DFT results

We ran DFT (PBEsol) on rhombohedral Nb3CP2 (R32) and found that its unit cell volume (hexagonal axes, Z = 3) is 256.4 Å³.
When monoclinic KAlSe2 (C2/c) is calculated with DFT (PBEsol), the unit cell volume is 468.5 Å³ and the number of formula units Z is 4.
When trigonal Pt3Bi2 (P-3m1) is calculated with DFT (PBE), the unit cell volume is 114.4 Å³ and the number of formula units Z is 1.
When monoclinic ordered Mg0.5Cd0.5HfTiO5 (Cm) is calculated with DFT (PBEsol), the unit cell volume (32 atoms) is 408.0 Å³.
When SrAg2Se2 (I4/mmm) is calculated with DFT (r2SCAN), the unit cell volume is 236.2 Å³ and the number of atoms in the cell is 10.
We ran DFT (r2SCAN) on rhombohedral NdAl3(BO3)4 (R32) and found that its unit cell volume (hexagonal axes) is 551.4 Å³ and its number of atoms in the cell is 60.
When tetragonal Zn4CuSi (P4/mmm) is calculated with AM05, the unit cell volume (6 atoms) is 93.84 Å³.
When tetragonal SnOS (P4/nmm) is calculated with PET-OMAD-S (machine-learned potential), the unit cell volume is 92.16 Å³ and the number of atoms in the cell is 6.
When orthorhombic K2PtSe2 (Immm) is calculated with AM05, the unit cell volume is 271.6 Å³ and the number of formula units Z is 2.
We ran MACE-MPA-0 (machine-learned potential) on rhombohedral Ta3WB3 (R3m) and found that its unit cell volume (hexagonal axes) is 268.9 Å³ and its number of formula units Z is 3.
We ran r2SCAN+D3(BJ)-ATM+SOC on CsLuSeTe (R3m) and found that its unit cell volume (hexagonal axes, 12 atoms) is 408.6 Å³.
We ran DFT (r2SCAN) on cubic HfFeRhGa (F-43m) and found that its unit cell volume (Z = 4) is 231.4 Å³.
When trigonal Ga3As2Sb (P3m1) is calculated with DFT (PBEsol), the unit cell volume (Z = 1) is 147.8 Å³ and the volume per atom is 24.63 Å³.
When tetragonal Sc5Co2Ga (I4/mcm) is calculated with DFT (r2SCAN), the unit cell volume (32 atoms) is 603.5 Å³.
We ran BEEF-vdW on cubic Cr3Au (Pm-3n) and found that its unit cell volume is 105.8 Å³, its number of formula units Z is 2 and its volume per atom is 13.23 Å³.
We ran PET-OMat-S (machine-learned potential) on trigonal BaSi2 and found that its unit cell volume (3 atoms) is 77.24 Å³.
When monoclinic AcAsO4 (P2_1/c) is calculated with DFT (r2SCAN), the unit cell volume is 357.6 Å³ and the number of atoms in the cell is 24.
We ran DFT (r2SCAN) on orthorhombic Mo2PdPt3 (Pmm2) and found that its unit cell volume (6 atoms) is 90.18 Å³.
We ran DFT (r2SCAN) on ScC (Pnma) and found that its unit cell volume (16 atoms) is 198.9 Å³.
We ran DFT (PBEsol) on hexagonal CsSnSb (P6_3mc) and found that its unit cell volume is 241.5 Å³ and its number of atoms in the cell is 6.
We ran DFT (r2SCAN) on tetragonal TiZnAl2 (P4/mmm) and found that its unit cell volume is 60.16 Å³ and its number of atoms in the cell is 4.
When Rb2NbO2(AsO4) (P21/m) is calculated with DFT (r2SCAN), the unit cell volume is 343.8 Å³ and the number of formula units Z is 2.
We ran DFT (r2SCAN) on trigonal KZn2Sb2 (P-3m1) and found that its unit cell volume is 141.9 Å³ and its number of atoms in the cell is 5.
When Hf3Ge2 (P4/mbm) is calculated with r2SCAN-L, the unit cell volume (10 atoms) is 188.2 Å³.